[SCAN] RbCsSe [P4/nmm]: unit-cell volume (Z = 2) = 256.5 Å³
[DFT-r2SCAN] In2Al4P5As [P3m1]: cell volume = 271.0 Å³, number of formula units Z = 1
[PET-MAD-S 1.6 (machine-learned potential)] Li2AgF3 [C2/m] (remark: doubtful: it relaxed to a cell whose proportions differ from the given one's by over 8%): volume of the unit cell (Z = 4) = 261.3 Å³
[DFT-r2SCAN] BaGeSi [P213]: unit cell volume = 319.5 Å³, number of formula units Z = 4
[DFT-HSE06] Rb3MnO4 [I-42m]: unit cell volume (Z = 2) = 338.3 Å³
[r2SCAN+rVV10] BC2N [Pmm2]: volume of the unit cell (Z = 3) = 69.48 Å³, volume per atom = 5.790 Å³
[DFT-PBEsol] TiNb4In [Cmmm]: volume of the conventional unit cell (12 atoms) = 212.3 Å³
[EAM (force field)] Ti4Mo [C2/m]: cell volume = 173.5 Å³, number of atoms in the cell = 10, volume per atom = 17.35 Å³
[r2SCAN+rVV10] tin telluride [Cmcm]: unit cell volume (8 atoms) = 253.1 Å³
[optB88-vdW] LuMoO4I [C2/m]: unit cell volume (28 atoms) = 534.9 Å³, volume per atom = 19.10 Å³
[rev-vdW-DF2] Nb2AgF12 [P-1]: unit cell volume (15 atoms) = 219.2 Å³
[DFT-PBE] Mn2RhNiAs2 [Pm]: conventional cell volume (Z = 3) = 254.0 Å³
[DFT-PBEsol] Li8Ag4Bi3Sb [P-43m]: volume of the unit cell = 298.3 Å³, number of formula units Z = 1
[DFT-r2SCAN] Ta2Nb3As2P3 [P63/mmc]: unit cell volume = 330.6 Å³, number of atoms in the cell = 20
[r2SCAN+D3(BJ)-ATM] PdSiGe2P2 [P1]: conventional cell volume (12 atoms) = 215.6 Å³
[r2SCAN+rVV10] Ag2CuAsS4 [I-4]: unit-cell volume (16 atoms) = 330.2 Å³
[DFT-r2SCAN] Y6Sc13Pt45 [R3m]: cell volume (hexagonal axes) = 3201 Å³, number of formula units Z = 3
[r2SCAN+rVV10] BaAcAsTe [R3m]: unit-cell volume (hexagonal axes, Z = 3) = 453.1 Å³
[DFT-r2SCAN] CmHSe [P-6m2]: unit cell volume (3 atoms) = 53.34 Å³
[DFT-r2SCAN] K2NbH6 [P-62m]: unit-cell volume (9 atoms) = 108.8 Å³, volume per atom = 12.09 Å³
[r2SCAN+rVV10] WMo3Te2Se6 [P3m1]: conventional cell volume = 261.7 Å³, number of formula units Z = 1
[DFT-r2SCAN] TaCr2InB4 [Pmmm]: unit cell volume = 81.53 Å³, number of atoms in the cell = 8, volume per atom = 10.19 Å³
[DFT-PBEsol] Sr3Ir2Ga4 [C2/m]: volume of the conventional unit cell (Z = 2) = 410.8 Å³
[DFT (LDA)] CsCl-type LiHg: volume of the unit cell (2 atoms) = 33.09 Å³, volume per atom = 16.54 Å³